Computed values

DFT (r2SCAN) gives cubic sodium (#225) a unit-cell volume of 150.9 Å³, a number of atoms in the cell of 4 and a volume per atom of 37.72 Å³.
PET-MAD-S 1.6 (machine-learned potential) gives Na2InLaIBr5 (P1) a unit-cell volume of 359.6 Å³, a number of formula units Z of 1 and a volume per atom of 35.96 Å³.